DFT results

r²SCAN run on Li6BaPd intermetallic (Immm) finished: net moment = 0.00 μB/formula unit
r²SCAN run on LaYFe2O6 (lanthanum yttrium iron oxide) (P-3m1) (remark: not the ground state) finished: total spin moment = 9.93 μB/formula unit